Computed values

## BaCaSi in Pnma
DFT (r2SCAN) results
lowest ω_opt(Γ) (< 0 if imaginary): 50.75 cm⁻¹
mean linear expansion coefficient α at 300 K: 14.48 ppm/°C
Grüneisen parameter at 300 K: 1.210
heat capacity at 300 K under constant pressure: 72.84 J/(mol K)
absolute entropy at 298.15 K: 117.24 J/(mol K)